DFT results

Q: What does r²SCAN give for Sn₄Ni₅Sr₂ (C2/m)?
A: The nearest-neighbour spacing d(Ni–Ni) is 2.41 Å, the d_NN(Ni–Sn) is 2.48 Å and the d_NN(Sr–Ni) is 3.21 Å.